DFT results

α-calcium pentafluoroaluminate in C2/c, #15, p-type carriers by HSE06+SOC (remark: The holes are so heavy that they may hop rather than move in bands, which the calculation assumes) => highest power factor over relaxation time (300 K) 9.7 ×10¹⁰ W/(m K² s), highest power factor over relaxation time (600 K) 12 ×10¹⁰ W/(m K² s), highest power factor over relaxation time (900 K) 13 ×10¹⁰ W/(m K² s)
AgInGeS4 in I-4, #82 by r2SCAN meta-GGA => bulk modulus 35 GPa
AgCuSb2Se4 in C2, #5 by r2SCAN+rVV10 => mean phonon frequency (Ag) 73 cm-1, mean phonon frequency (Cu) 110 cm-1, mean phonon frequency (Sb) 99 cm-1, mean phonon frequency (Se) 128 cm-1
Sc2PdCu2 in P4/mbm, #127 by r2SCAN meta-GGA => absorption of a small sphere in water (400 to 700 nm) 22 μm²/μm³, absorption of a small sphere in water (700 to 1350 nm) 5.7 μm²/μm³
Ce6CrSi2S14 in P1, #1 by r2SCAN meta-GGA => electron mass (at 14° from the normal to the bc plane) 8.2 m_e, electron mass (at 11° from [11−1]) 18 m_e, electron mass (at 19° from the normal to the ac plane) 29 m_e
hcp silver, (10-10) face by r2SCAN meta-GGA => work function 4.4 eV [observed: Ag (phase not stated): work function = 4.3 eV (vacuum work function)]
V0.5Mo0.5 in Im-3m, #229, random-alloy phase by r2SCAN meta-GGA => volume 14 Å³ per atom
Sr2Ag5Sn3 in Ibam, #72 by r2SCAN meta-GGA => states at the Fermi level 0.36 per eV per atom